{"formula": "monoclinic RbZnUTe3", "sg": "No. 11", "xc": "r2SCAN+rVV10", "unit cell volume (12 atoms) [Å³]": 437.9}
{"formula": "Hf3TiCrN4", "sg": "Cm", "xc": "PBEsol", "conventional cell volume [Å³]": 203.9, "number of atoms in the cell": 18}
{"formula": "tetragonal PdAu2O4", "sg": "No. 130", "xc": "r2SCAN", "unit cell volume [Å³]": 359.5, "number of formula units Z": 4}
{"formula": "CsRhS2", "sg": "C2/m", "xc": "MACE-MPA-0 (machine-learned potential)", "volume of the unit cell [Å³]": 184.7, "number of atoms in the cell": 8}
{"formula": "hexagonal CsCoCl3", "sg": "No. 194", "xc": "PBE", "unit cell volume (10 atoms) [Å³]": 281.1}
{"formula": "ZrB12", "sg": "Fm-3m", "xc": "PBEsol", "unit cell volume (52 atoms) [Å³]": 400.0}
{"formula": "Hg2In2ClF", "sg": "Pmc21", "xc": "r2SCAN+rVV10", "unit-cell volume [Å³]": 285.0, "number of formula units Z": 2, "volume per atom [Å³]": 23.75}
{"formula": "tetragonal Co2ZnGa", "sg": "No. 139", "xc": "r2SCAN", "cell volume V [Å³]": 93.92, "number of atoms in the cell": 8}
{"formula": "KMn2Cl7", "sg": "Cmmm", "xc": "r2SCAN", "remark": "not the ground state", "unit cell volume (Z = 2) [Å³]": 535.5}
{"formula": "tetragonal Mg4HfAg", "sg": "No. 123", "xc": "PET-MAD-S 1.6 (machine-learned potential)", "volume of the unit cell [Å³]": 123.4, "number of formula units Z": 1}
{"formula": "triclinic KC4N3", "sg": "No. 2", "xc": "r2SCAN", "cell volume [Å³]": 286.2, "number of formula units Z": 2, "volume per atom [Å³]": 17.89}
{"formula": "delafossite YCuO2", "sg": "R-3m", "xc": "PET-OMat-S (machine-learned potential)", "unit cell volume (hexagonal axes) [Å³]": 186.7, "number of formula units Z": 3}
{"formula": "Sr6Bi2O11", "sg": "P1", "xc": "r2SCAN", "unit cell volume [Å³]": 619.4, "number of formula units Z": 2}
{"formula": "hexagonal Al2RuVO6", "sg": "No. 194", "xc": "r2SCAN+U", "cell volume V [Å³]": 197.2, "number of atoms in the cell": 20}
{"formula": "orthorhombic RbNaCdO2", "sg": "No. 62", "xc": "r2SCAN", "volume of the unit cell [Å³]": 340.4, "number of formula units Z": 4}
{"formula": "tetragonal ZrIr2Pt", "sg": "No. 123", "xc": "PBEsol", "unit cell volume (Z = 1) [Å³]": 61.57, "volume per atom [Å³]": 15.39}
{"formula": "SnGe2", "sg": "P42/ncm", "xc": "r2SCAN", "unit cell volume (Z = 4) [Å³]": 327.5}
{"formula": "orthorhombic Zr6TaIr5", "sg": "No. 65", "xc": "r2SCAN", "unit cell volume (24 atoms) [Å³]": 433.0, "volume per atom [Å³]": 18.04}
{"formula": "Ga2SnF8", "sg": "P-3m1", "xc": "r2SCAN", "cell volume V (11 atoms) [Å³]": 157.3}
{"formula": "orthorhombic GaAl2P3", "sg": "No. 63", "xc": "PBE", "volume of the conventional unit cell [Å³]": 485.0, "number of formula units Z": 4}
{"formula": "BeTe", "sg": "P63mc", "xc": "r2SCAN+rVV10", "unit cell volume (12 atoms) [Å³]": 268.7}
{"formula": "Cs2ClBr", "sg": "P4/mmm", "xc": "LDA", "unit cell volume [Å³]": 164.3, "number of atoms in the cell": 4}
{"formula": "hexagonal ordered Ba0.5Ca0.5TcO3", "sg": "No. 190", "xc": "r2SCAN", "unit-cell volume [Å³]": 262.4, "number of atoms in the cell": 20}
{"formula": "trigonal InGa5Bi6", "sg": "No. 156", "xc": "optPBE-vdW", "volume of the conventional unit cell (12 atoms) [Å³]": 421.0, "volume per atom [Å³]": 35.08}
{"formula": "Ga5P2As3", "sg": "Cm", "xc": "PBEsol", "cell volume V (20 atoms) [Å³]": 431.7}
{"formula": "tetragonal LaCuAlGe2", "sg": "No. 119", "xc": "r2SCAN", "cell volume V (10 atoms) [Å³]": 193.5, "volume per atom [Å³]": 19.35}
{"formula": "thortveitite-type Co2As2O7", "xc": "r2SCAN+U", "conventional cell volume [Å³]": 262.9, "number of formula units Z": 2}
{"formula": "rhombohedral Ir3Te8", "sg": "No. 148", "xc": "PET-OMAD-S (machine-learned potential)", "unit-cell volume (hexagonal axes, 33 atoms) [Å³]": 796.5}
{"formula": "monoclinic Sc16HfCo24Ir7", "sg": "No. 12", "xc": "r2SCAN", "unit-cell volume [Å³]": 1395, "number of formula units Z": 2}
{"formula": "rhombohedral CuAg3O2", "sg": "No. 166", "xc": "PBEsol", "unit cell volume (hexagonal axes) [Å³]": 289.4, "number of formula units Z": 3}
{"formula": "monoclinic CdSbO2I", "sg": "No. 11", "xc": "HSE06", "unit cell volume [Å³]": 210.7, "number of formula units Z": 2, "volume per atom [Å³]": 21.07}
{"formula": "tetragonal Rb2AsCl5", "sg": "No. 107", "xc": "LDA", "cell volume [Å³]": 447.7, "number of formula units Z": 2, "volume per atom [Å³]": 27.98}